Calculated properties

According to DFT-r2SCAN, W5Si3-type pentavanadium trisilicide (at 300 K) (remark: metallic, and in good metals electrons carry most of the heat; the lattice part leaves out scattering by electrons, so may be too high) has a lattice thermal conductivity along the a axis of 16 W/m·K, a b-direction phonon thermal conductivity k_ph of 16 W/m·K and a κ_L,c of 16 W/m·K. Experiment gives V5Si3 (I4/mcm) a thermal conductivity of 13 W/(m K) (293 K).
According to DFT-r2SCAN, the (211) surface of KNaB2Te2O10 [Pna21] (remark: may be polar) has a surface energy of 0.9 J/m^2.